Simulation summary

formula & space group & functional & remark & magnetic moment [μB/formula unit] \\
\hline
Ga$_3$Rh$_2$MnTi$_3$ & P$\bar{6}$2m & r²SCAN & - & 0.00 \\
Nd3InC & Pm-3m & r²SCAN & 4f moments left out & 0.00 \\
W$_2$NbB$_3$ & Cmcm & r²SCAN & - & 0.00 \\
ZnCdTe$_2$ & I$\bar{4}$2d & HSE06+D3 & - & 0.00 \\
AlBa$_2$ & C2/m & optB86b-vdW & - & 0.00 \\
HgMn2O4 & I41/a & r2SCAN+U & - & 8.00 \\
CdZnCu$_4$O$_8$ & F$\bar{4}$3m & PBEsol & - & 6.48 \\
cubic perovskite NiTlF$_3$ & - & MS1 & - & 0.00 \\
In$_3$Ni$_2$Sc$_4$Si & Pmma & r²SCAN & - & 0.00 \\
HfNCl & R-3m & r2SCAN+D4 & - & 0.00 \\
Ta$_2$Sc$_2$C$_3$N & R$\bar{3}$m & r²SCAN & - & 0.00 \\
CdMg$_2$Te$_3$ & Cc & r2SCAN+rVV10 & - & 0.00 \\
Y-124 (Y-124) & - & optB86b-vdW & - & 0.00 \\
GaNb$_4$ScSi$_3$ & P$\bar{1}$ & r²SCAN & - & 0.00 \\
NiFe$_2$Mn$_2$ & I4mm & PBEsol & doubtful; another spin order may be lower & 4.27 \\
CuGaSeS & I212121 & r²SCAN & - & 0.00 \\